With r²SCAN+rVV10, we obtain for C11H11FN2O (P21, no. 4) a unit-cell volume of 460.7 Å³ and a number of formula units Z of 2. Calculations on Li3Hg (Fm-3m) with DFT (PBEsol) yield a unit-cell volume of 273.4 Å³ and a number of formula units Z of 4.